Computed values

Formula; Space group; System; Functional; Remark; Result
SrCa2Se3; Immm; -; r2SCAN+rVV10 and r2SCAN; -; "strongest infrared line 176 cm-1; strongest infrared line's intensity 509 km/mol; total infrared intensity 1588 km/mol; highest polar longitudinal frequency 254 cm-1"
Ca2ZnAsP; Cmc21; -; r2SCAN; -; "rms displacement at 298 K (As, a) 0.080 Å; rms displacement at 298 K (As, b) 0.090 Å; rms displacement at 298 K (As, c) 0.085 Å; rms displacement at 298 K (P, a) 0.080 Å; rms displacement at 298 K (P, b) 0.089 Å; rms displacement at 298 K (P, c) 0.107 Å"
CsNa2Tl3Cl6; C2/m; -; r2SCAN+rVV10; -; "energy above hull 61 meV/atom; cohesive energy 3.15 eV/atom; density 4.65 g/cm³; formation energy with spin-orbit coupling -1.610 eV/atom"
gadolinium oxybromide (GdOBr); P4/nmm; -; r2SCAN+rVV10; -; formation energy -3.22 eV per atom
KCN4HO5; Cc; -; r2SCAN; -; "energy above hull 408 meV/atom; cohesive energy 4.17 eV/atom; density 2.14 g/cm³"
Ru3Cu2Co7; P3m1; -; PET-OMat-S (machine-learned potential); -; bulk modulus 185 GPa
FrAg3F6; P1; -; r2SCAN; -; "energy above hull 44 meV/atom; density 6.30 g/cm³; formation energy with spin-orbit coupling -1.613 eV/atom"
CsTeSe3; P21/c; Te vacancy; r2SCAN+rVV10 with HSE06 band edges; "further charges may be stable; From another starting structure this defect rearranged the whole cell, so a lower form exists, its energies are upper limits, and its levels may be wrong"; "transition level above valence band (0/-2) 0.59 eV; transition level below conduction band (0/-2) 0.71 eV"
Sr5P8; C2/m; P-site C, site 4i at 0.29 0 0.74, in the growth that favours it most; r2SCAN+rVV10 with HSE06 band edges; -; formation energy with Fermi level in mid gap 3.05 eV
Rb2AgBr2Cl2; Pmm2; -; r2SCAN+rVV10; -; "hole mass (along c) 2.4 m_e; hole mass (along b) 2.4 m_e"
Cs2CeAg2S4; C2/m; -; r2SCAN+rVV10; -; "energy above hull 0.0 meV/atom; cohesive energy 4.06 eV/atom; density 5.13 g/cm³"
RbBaUBr6; P-31c; -; r2SCAN+U; -; volume 44.1 Å³ per atom
C14H10MnN6O4; Cc; -; r2SCAN+rVV10; -; "energy above hull 244 meV/atom; cohesive energy 5.24 eV/atom; density 1.60 g/cm³"
MnPoO3; R-3; -; r2SCAN+U; -; computed band gap 1.81 eV
La4CON2; I4/mmm; -; PBEsol; -; formation energy -1.38 eV per atom
La2MnInSe5; Cmc21; -; r2SCAN+rVV10; -; computed band gap 0.00 eV
Ga2SbAs; I-42d; Sb on As's site, in the growth that favours it most; r2SCAN+rVV10 with HSE06 band edges; -; formation energy with Fermi level in mid gap 0.14 eV
amorphous SiO2/largely crystalline HfO2 with an oxide layer of 50% Pm and 50% Sm, at 10.9×10¹⁴ cations/cm²; -; -; r2SCAN; "a learned potential made the glass; this method failed its lab check"; "threshold shift -0.766 V; added thickness 4.096 Å; energy per cation from its crystalline oxide -0.196 eV"
CeMo2SbO9; C2/c; -; r2SCAN+U; -; "elastic constant (C44) 28.1 GPa; elastic constant (C55) 21.3 GPa; elastic constant (C66) 21.6 GPa; elastic constant (C15) -4.2 GPa; elastic constant (C25) 0.1 GPa; elastic constant (C35) -2.5 GPa"
CuZn2GaTe4; I-42m; -; r2SCAN+rVV10; -; "highest mode slope 5.3 cm-1/GPa; highest mode Gruneisen parameter 1.43; least Gruneisen parameter of modes from 50 cm-1 -1.5; bulk modulus 55 GPa"
HoIr2; Fd-3m; (111) surface, ending in half a plane of Ir over Ho; r2SCAN; -; work function 3.08 eV
Ce4MgTi3O12; P-1; -; r2SCAN+U; -; "mean Bader basin volume (Ce) 17.0 Å³; mean Bader basin volume (Mg) 4.5 Å³; mean Bader basin volume (Ti) 7.4 Å³; mean Bader basin volume (O) 12.6 Å³"
Mn6C2N; P-31m; -; r2SCAN; -; "interband ε2 (0.5 eV) 53; interband ε2 (0.75 eV) 28; interband ε2 (1 eV) 25; interband ε2 (1.25 eV) 30; interband ε2 (1.5 eV) 24; interband ε2 (2 eV) 21"
RbMgInCl6; P312; -; r2SCAN+rVV10; -; "nearest neighbours (Mg–Cl) 2.50 Å; nearest neighbours (In–Cl) 2.53 Å; nearest neighbours (Rb–Cl) 3.24 Å"